ordered In0.125Ga0.875N [Cm], magnesium incorporated on the gallium sublattice, site 2a at 0.09 0 0.67
functional: r2SCAN with HSE06 band edges
remark: further charges may be stable
number of unpaired electrons per defect of charge 0: 1
number of unpaired electrons per defect of charge -1: 0.00

Ba3HfF10 [Cmcm], Hf on Ba's site, site 4c at 0 0.11 0.25
functional: r2SCAN with HSE06 band edges
number of unpaired electrons per defect of charge +2: 0.00
number of unpaired electrons per defect of charge 0: 0.00
number of unpaired electrons per defect of charge -1: 1

Sr4AlNbO8 [P2_1/c], niobium on the aluminum site
functional: r2SCAN with HSE06 band edges
remark: further charges may be stable
number of unpaired electrons per defect of charge +2: 0.00
number of unpaired electrons per defect of charge +1: 1

Ba2YAlSe5 [P-1], zirconium incorporated on the yttrium sublattice
functional: r2SCAN+rVV10 with HSE06 band edges
remark: further charges may be stable
number of unpaired electrons per defect of charge +1: 0.00
number of unpaired electrons per defect of charge 0: 1

fergusonite yttrium tantalate [C2/c], missing tantalum atom
functional: r2SCAN with HSE06 band edges
remark: further charges may be stable
number of unpaired electrons per defect of charge +3: 0.00
number of unpaired electrons per defect of charge +2: 1
number of unpaired electrons per defect of charge 0: 1
number of unpaired electrons per defect of charge -1: 2
number of unpaired electrons per defect of charge -5: 0.00

delafossite LaCuO2, fluorine incorporated on the oxygen sublattice
functional: r2SCAN with HSE06 band edges
number of unpaired electrons per defect of charge +1: 0.00
number of unpaired electrons per defect of charge 0: 1
number of unpaired electrons per defect of charge -1: 0.00

Na3SbO3 [I-43m], tin incorporated on the antimony sublattice
functional: r2SCAN with HSE06 band edges
remark: further charges may be stable
number of unpaired electrons per defect of charge 0: 1
number of unpaired electrons per defect of charge -1: 0.00

Ag3BiO3 [I41], O vacancy, site 8b at 0.04 0.91 0.66
functional: r2SCAN with HSE06 band edges
remark: further charges may be stable
number of unpaired electrons per defect of charge +2: 0.00
number of unpaired electrons per defect of charge +1: 1
number of unpaired electrons per defect of charge 0: 0.00
number of unpaired electrons per defect of charge -2: 0.00